Calculated properties

Crystal; Space group; Method; Result
ordered Hf₀.₂₅Ti₀.₇₅Se₂; No. 12; GGA-PBEsol; "unit cell volume 517.1 Å³; number of atoms in the cell 24"
Sn2P3O10; Cm; r2SCAN meta-GGA; "unit cell volume (30 atoms) 390.5 Å³; volume per atom 13.02 Å³"
YAgSi; No. 194; GGA-PBEsol; "unit cell volume (6 atoms) 120.0 Å³; volume per atom 20.00 Å³"
Ga₂NP; No. 115; PBE+D3(BJ); "unit cell volume 62.70 Å³; number of formula units Z 1"
klockmannite CuSe; No. 194; r2SCAN meta-GGA; "unit cell volume 238.6 Å³; number of formula units Z 6"
Mg₄TiAu₅; No. 47; r2SCAN meta-GGA; "unit cell volume (20 atoms) 347.8 Å³; volume per atom 17.39 Å³"
SrSc₂O₄; No. 63; r2SCAN meta-GGA; "unit cell volume 352.0 Å³; number of atoms in the cell 28; volume per atom 12.57 Å³"
KLi2Sb; Amm2; r2SCAN meta-GGA; "unit cell volume 236.5 Å³; number of atoms in the cell 8"
Ti3S2Se3Te; P3m1; r2SCAN+rVV10; unit cell volume (Z = 1) 197.5 Å³
Cu₃Ir; No. 221; PW91; "unit cell volume 50.44 Å³; number of atoms in the cell 4"
ordered WGe₀.₅Si₁.₅; No. 99; GGA-PBE; unit cell volume (6 atoms) 84.49 Å³
ScPtAs; No. 216; r2SCAN meta-GGA; unit cell volume (Z = 4) 230.3 Å³